DFT results

r²SCAN gives Na$_2$PdP (space group Cmcm) an electric field gradient V$_{zz}$ at Na of 0.54 ×10²¹ V/m², a Na quadrupolar asymmetry parameter η$_Q$ of 0.92, a Na quadrupolar coupling magnitude of 1.36 MHz, a highest Na NQR frequency of 0.771 MHz, an electric field gradient V$_{zz}$ at P of -3.91 ×10²¹ V/m² and a P quadrupolar asymmetry parameter η$_Q$ of 0.44.
r²SCAN gives La$_6$MgSn$_2$S$_{14}$ (space group P3) an electric field gradient V$_{zz}$ at Mg of 0.176 ×10²¹ V/m², a Mg quadrupolar asymmetry parameter η$_Q$ of 0.00, a Mg quadrupolar coupling magnitude of 0.845 MHz and a highest Mg NQR frequency of 0.253 MHz.
r²SCAN predicts that Ba$_6$Sr$_3$Pd (space group R$\bar{3}$m) has an electric field gradient V$_{zz}$ at Sr of 0.56 ×10²¹ V/m², a Sr quadrupolar asymmetry parameter η$_Q$ of 0.40, a Sr quadrupolar coupling magnitude of 4.11 MHz and a highest Sr NQR frequency of 0.676 MHz.
r²SCAN predicts that AgAu$_{14}$Bi (space group P4/mmm) has an electric field gradient V$_{zz}$ at Ag of -1.15 ×10²¹ V/m², an Ag quadrupolar asymmetry parameter η$_Q$ of 0.00, an electric field gradient V$_{zz}$ at Bi of 5.01 ×10²¹ V/m², a Bi quadrupolar asymmetry parameter η$_Q$ of 0.00, a Bi quadrupolar coupling magnitude of 51.1 MHz and a highest Bi NQR frequency of 8.51 MHz.